formula	space group	case	theory	relative permittivity ε_r (static, AMSET input)	effective phonon energy for polar optical scattering [meV]
AsSe2	P21	temperature: 600, bands: hse06, carriers: holes, doping: 19	phonons at Γ and the response to a field (r2SCAN+rVV10)	14.2	16
ordered K0.5Na0.5AlSb4	Pmn21	temperature: 600, bands: hse06, carriers: electrons, doping: 19	phonons at Γ and the response to a field (r2SCAN+rVV10)	15.7	13
GaCuSeS	I212121	-	phonons at Γ and the response to a field (r2SCAN)	10.8	35
Cd2MgTe3	Cc	-	phonons at Γ and the response to a field (r2SCAN+rVV10)	9.2	22